Computed values

According to DFT (r2SCAN), Nb2O5 (P212121) has a 44 component of the elastic stiffness tensor in Voigt notation of 49.7 GPa, a 55 component of the elastic stiffness tensor in Voigt notation of 51.0 GPa and a 66 component of the elastic stiffness tensor in Voigt notation of 24.3 GPa.
According to r2SCAN+rVV10, monoclinic C12H8Ag2FeN8 (No. 15) has a 11 component of the elastic stiffness tensor in Voigt notation of 57.0 GPa, a 12 component of the elastic stiffness tensor in Voigt notation of 13.0 GPa, a 13 component of the elastic stiffness tensor in Voigt notation of 38.6 GPa, a 22 component of the elastic stiffness tensor in Voigt notation of 40.3 GPa, a 23 component of the elastic stiffness tensor in Voigt notation of 20.6 GPa and a 33 component of the elastic stiffness tensor in Voigt notation of 43.7 GPa.